RbNa2H3 (Immm, No. 71), +1.5% uniaxial strain along [001]; HSE06; longest Na–X distance (X = first-shell neighbor) 2.380 Å; mean ε_trans -0.309 %